DFT results

With perturbation theory (r²SCAN), we obtain for Te8S (space group #5) (temperature: 600, bands: hse06, carriers: holes, doping: 19) an electronic permittivity, as AMSET was given it of 16.9.
With r²SCAN+rVV10, we obtain for a (100)-oriented surface of Bi4As3S (space group #6) a surface energy of 0.40 J/m2.
With r²SCAN+rVV10, we obtain for GaPO4(10-10) (P3121) with a Ni2Ge(001) (Pnma) overlayer (remark: this method failed a lab check: work of separation) a work of separation of 1.07 J/m².
Calculations on Cd3Be2SSe4 (space group #119) (-1.5% biaxial strain in the (001) plane) with HSE06 hybrid DFT yield a strain normal to the (001) plane of 1.563 %.
With r²SCAN shifted to the HSE06 gap, we obtain for CsGaH3 (space group P-1) a refractive index at long wavelengths of 1.81, an electronic permittivity of 3.27, a refractive index at 589 nm of 1.86, a birefringence at long wavelengths of 0.096, a birefringence at 589 nm of 0.118 and a Abbe number of 20.
Calculations on a neutral Cd vacancy in Ag2CdSiTe4 (space group I-42m) (Cd-rich) with r²SCAN+rVV10 yield a unrelaxed formation energy of 2.16 eV.
With HSE06 hybrid DFT, we obtain for CGSe (space group #115) a formation energy of -0.62 eV/atom. Measurements on CuGaSe2 (I-42d) find a formation enthalpy of -316.6 kJ/mol.
With r2SCAN meta-GGA, we obtain for Ir5RuZr6 (space group #10) an interband ε2 (0.5 eV) of 59, an interband ε2 (0.75 eV) of 46, an interband ε2 (1 eV) of 32, an interband ε2 (1.25 eV) of 32, an interband ε2 (1.5 eV) of 28 and an interband ε2 (2 eV) of 23.